Simulation summary

Compound & Symmetry & Case & Functional & Remark & Result \\
\hline
cubic Ba2 Ir1 O6 Zr1 & #225 & - & r²SCAN & - & enthalpy of formation -2.7 eV per atom \\
NaLiBeF$_{4}$ & Pnma, no. 62 & - & r²SCAN & - & Na RMS displacement per axis at 0 K 0.064 angstrom; Li RMS displacement per axis at 0 K 0.094 angstrom; Be RMS displacement per axis at 0 K 0.063 angstrom; F RMS displacement per axis at 0 K 0.065 angstrom \\
Rb$_{6}$BaI$_{8}$ & Fm$\bar{3}$m, no. 225 & - & r2SCAN shifted to the HSE06 gap+SOC & - & direct absorption onset at α = 10 μm⁻¹ 5.27 eV; optical absorption coefficient for vertical transitions at a wavelength of 589 nm 0.00 per μm; limiting efficiency of a 0.5-micrometre-thick solar cell based on the direct absorption spectrum 0.0 % \\
trigonal GeO$_{2}$(01$\bar{1}$1)/Lu$_{2}$O$_{3}$(100) interface, fit 2 & - & - & r2SCAN+rVV10 & - & minimum interfacial distance 1.70 angstrom \\
Ca$_{2}$Mg$_{2}$Zn & C2/c, no. 15 & - & r²SCAN & - & CIE 1976 lightness 89; color coordinate a* 0.00; CIE 1976 b* coordinate 4; chroma in the CIE L*a*b* colour space 4 \\
thallous thiocarbonate & C2/c, no. 15 & - & r2SCAN+rVV10 & - & single-crystal elastic constant C11 40.0 GPa; single-crystal elastic constant C12 21.2 GPa; single-crystal elastic constant C13 17.3 GPa; single-crystal elastic constant C22 23.2 GPa; single-crystal elastic constant C23 11.4 GPa; single-crystal elastic constant C33 38.0 GPa \\
ScZrCS & P6$_{3}$mc, no. 186 & - & r²SCAN & - & average Bader charge of Sc 1.70 e; average Bader charge of Zr 1.91 e; average Bader charge of C -2.20 e; average Bader charge of S -1.41 e \\
MgPb$_{3}$Se$_{3}$Te & R3m, no. 160 & in the CdPb$_{3}$Se$_{3}$Te lattice & HSE & without LO-TO splitting & maximum zone-center phonon frequency (no LO-TO splitting) 266 cm-1 \\
Ta$_{4}$AlC$_{3}$(0001)/TlInSe$_{2}$(100) interface & - & - & r2SCAN+rVV10 & - & minimum interfacial distance 2.56 angstrom; interfacial dipole -0.10 eV \\
YCoRu$_{2}$C & P4/mmm, no. 123 & - & r²SCAN & - & total magnetic moment per atom 0.0 μB/atom \\
SrRhBi & P21/c & - & r2SCAN+rVV10 & - & reflectivity at 450 nm 41 %; reflectivity at 550 nm 46 %; reflectivity at 633 nm 49 %; reflectivity at 650 nm 50 % \\
HgCrTeO$_{6}$ & C2/c, no. 15 & - & r2SCAN shifted to the HSE06 gap & - & long-wavelength refractive index 2.10; electronic part of the relative permittivity (ε$_{el}$) 4.39; real refractive index (589 nm) 2.17; Δn(λ → ∞) 0.136; refractive-index anisotropy at 589 nm 0.156; V$_{d}$ 17 \\
Ni$_{5}$SiO$_{7}$ & C2/m, no. 12 & - & r2SCAN+U & - & total magnetic moment per atom 0.0 μB/atom \\
Cd3ZnTe4 & I-42m & (001) surface, ending in half a plane of Cd over 2 Te, from the bulk band edges & HSE & - & surface ionisation energy 5.5 eV \\
La6PdGa3 & Pnnm & - & r²SCAN & - & enthalpy of formation -0.5 eV per atom \\
CaY2Pt9 & R-3m & - & r²SCAN & - & Im ε$_{inter}$ at ħω = 3 eV 12; Im ε$_{inter}$ at ħω = 5 eV 5.7 \\
Ca$_{3}$Sc$_{2}$ZrAs$_{6}$ & C2/m, no. 12 & - & r²SCAN & - & Im ε$_{inter}$ at ħω = 3 eV 5.5; Im ε$_{inter}$ at ħω = 5 eV 9.7 \\
BaSrMg$_{2}$F$_{8}$ & I$\bar{4}$, no. 82 & - & r²SCAN & - & K/μ 4.44; speed of longitudinal sound waves 4.50 km s⁻¹; shear wave velocity 1.87 km s⁻¹; mean sound speed 2.12 km s⁻¹; Debye temperature (Θ$_{D}$) 254 K; glass limit of κ$_{lat}$ 0.75 W/m-K \\
Ba$_{4}$HfN$_{4}$ & P$\bar{1}$, no. 2 & - & r²SCAN & - & shear elastic modulus 20.6 GPa; E-modulus 55.3 GPa; Poisson's ratio σ 0.34; ρ 6.47 g cm⁻³; bulk modulus (K) 55.3 GPa; universal anisotropy index A^U 1.3 \\
Ag2MgAsSe4 & I-4 & - & r2SCAN+rVV10 & - & Im ε$_{inter}$ at ħω = 0.5 eV 0.00; Im ε$_{inter}$ at ħω = 0.75 eV 1.7; Im ε$_{inter}$ at ħω = 1 eV 6.3; Im ε$_{inter}$ at ħω = 1.25 eV 2.1; Im ε$_{inter}$ at ħω = 1.5 eV 3.8; Im ε$_{inter}$ at ħω = 2 eV 6.5 \\
La2PtCu3 & Fmmm & - & r²SCAN & - & single-crystal elastic constant C44 6.7 GPa; single-crystal elastic constant C55 17.9 GPa; single-crystal elastic constant C66 17.4 GPa \\
α-tellurium(IV) oxide & - & uniaxial strain ε = +1.2% along [100] & MACE-MPA-0 (machine-learned potential) & - & E$_{strained}$ − E$_{unstrained}$ 0.184 meV per atom; longitudinal stress in uniaxial tension (+) or compression (−) 0.310 GPa \\
CePu$_{2}$O$_{4}$ & Fd$\bar{3}$m, no. 227 & - & HSE & - & theoretical band gap 0.0 eV \\
anti-Ruddlesden-Popper Ba4Sb2O & I4/mmm & - & r2SCAN+rVV10 & - & ΔE$_{hull}$ 0.0 meV per atom; cohesive energy 4.29 eV per atom; ρ 5.35 g cm⁻³; ΔE$_{f}$ with SOC -1.811 eV per atom \\